BiInS (Pnma) by r2SCAN + SOC => magnitude of the valence-band spin splitting 0.00 meV, valence-band linear Rashba/Dresselhaus spin-splitting coefficient 0.00 eV Å, conduction-band spin splitting 0.00 meV, coefficient α of the linear-in-k spin splitting in the conduction band 0.00 eV Å